Calculated properties

- Ti4Ir2N (Fd-3m): r²SCAN net magnetic moment 0.22 μB/formula unit
- VGe3 (Pm-3n): GGA-PBE (remark: another spin order may be lower) net magnetic moment 1.56 μB/formula unit